DFT results

Crystal & Space group & Theory & Energy of formation [eV/atom] \\
\hline
V3Fe2B14 & R-3m & r2SCAN & -0.35 \\
Rh2CdSn & Fm-3m & PBEsol & -0.36 \\
Ga2PAs & R-3m & PBEsol & -0.06 \\
MoZn9 & Cmmm & r2SCAN & 0.01 \\